BiAuOSe [P4/nmm] was studied in r2SCAN, where its cell volume equals 152.5 Å³ and its number of atoms in the cell equals 8.